Computed values

1. a-Te$_{0.77}$In$_{0.12}$Ge$_{0.11}$: r2SCAN+rVV10 (remark: a learned potential made the glass) vibrational entropy at 300 K 5.95 k_B per atom, zero-point energy 18.0 meV/atom
2. amorphous Sb37Ge30Se33: r2SCAN+rVV10 (remark: a learned potential made the glass) vibrational entropy at 300 K 5.11 k_B per atom, zero-point energy 24.0 meV/atom
3. amorphous Al85Hf15 oxide: r2SCAN+rVV10 (remark: a learned potential made the glass) vibrational entropy at 300 K 1.71 k_B per atom, zero-point energy 87.2 meV/atom
4. amorphous Fe63Si18B12Nb7: r²SCAN (remark: a learned potential made the glass) vibrational entropy at 300 K 3.08 k_B per atom, zero-point energy 46.6 meV/atom
5. a-Ti$_{0.88}$Bi$_{0.12}$O$_{1.94}$: r2SCAN+rVV10 (remark: a learned potential made the glass) vibrational entropy at 300 K 2.20 k_B per atom, zero-point energy 72.0 meV/atom
6. a-Zn$_{0.42}$Sn$_{0.27}$Ge$_{0.18}$Al$_{0.13}$O$_{1.52}$: r2SCAN+rVV10 (remark: a learned potential made the glass) vibrational entropy at 300 K 2.39 k_B per atom, zero-point energy 70.1 meV/atom
7. amorphous silicon magnesium oxynitride (Si$_{0.69}$Mg$_{0.31}$O$_{0.676}$N$_{0.676}$): r2SCAN+rVV10 (remark: a learned potential made the glass) vibrational entropy at 300 K 1.52 k_B per atom, zero-point energy 99.8 meV/atom
8. amorphous silicon yttrium aluminum oxynitride (Si$_{0.85}$Y$_{0.09}$Al$_{0.06}$O$_{1.023}$N$_{0.601}$): r2SCAN+rVV10 (remark: a learned potential made the glass) vibrational entropy at 300 K 1.54 k_B per atom, zero-point energy 103 meV/atom
9. amorphous Hf85Al15 oxynitride with 13% N: r2SCAN+rVV10 (remark: a learned potential made the glass) vibrational entropy at 300 K 2.37 k_B per atom, zero-point energy 70.6 meV/atom
10. amorphous lanthanum aluminum zirconium oxynitride (La$_{0.51}$Al$_{0.34}$Zr$_{0.15}$O$_{1.225}$N$_{0.233}$): r2SCAN+rVV10 (remark: a learned potential made the glass) vibrational entropy at 300 K 2.56 k_B per atom, zero-point energy 65.7 meV/atom
11. a-Ti$_{0.52}$La$_{0.48}$O$_{1.76}$: r2SCAN+rVV10 (remark: a learned potential made the glass) vibrational entropy at 300 K 2.56 k_B per atom, zero-point energy 64.2 meV/atom
12. a-Ge$_{0.38}$As$_{0.31}$Se$_{0.31}$: r2SCAN+rVV10 (remark: a learned potential made the glass) vibrational entropy at 300 K 4.58 k_B per atom, zero-point energy 28.5 meV/atom